DFT results

Au2 La1 Ni1(001) surface in #63, film thickness 15.0 Å; PBEsol+DMFT; electronic specific heat coefficient 4.544 mJ/(mol K²)
Co2 Ni1 Se4(010) surface in #12, film thickness 3.5 Å; PBEsol+DMFT; electronic specific heat coefficient 24.283 mJ/(mol K²)
Al1 Co3 W2 in #65, in the Ti$_{2}$Co$_{3}$Al lattice; PBEsol+DMFT; electronic specific heat coefficient 40.998 mJ/(mol K²)
Cd1 Se4 V2 in #12, in the MgV$_{2}$Se$_{4}$ lattice; PBEsol+DMFT; electronic specific heat coefficient 23.331 mJ/(mol K²)
C2 N1 Ti3 in #71; PBEsol+DMFT; electronic specific heat coefficient 3.876 mJ/(mol K²)
ordered Ta$_{0.5}$Nb$_{0.5}$N in #26; PBEsol+DMFT; electronic specific heat coefficient 1.160 mJ/(mol K²)
WNb4 in P-1; PBEsol+DMFT; electronic specific heat coefficient 14.130 mJ/(mol K²)
Ga6 La2 Ni1(111) surface in #225, film thickness 5.1 Å; PBEsol+DMFT; electronic specific heat coefficient 23.166 mJ/(mol K²)
Mg2 Ti1 Zn1 in #123; PBEsol+DMFT; electronic specific heat coefficient 14.860 mJ/(mol K²)
Al1 Co1 Cu1 Ru1 in #99, +3% shear, axes [001] and [110]; PBEsol+DMFT; electronic specific heat coefficient 19.116 mJ/(mol K²)
PdNiAs in P-62m; PBEsol+DMFT; electronic specific heat coefficient 5.544 mJ/(mol K²)
Ni1 P1 Si1 in #216; PBEsol+DMFT; electronic specific heat coefficient 4.041 mJ/(mol K²)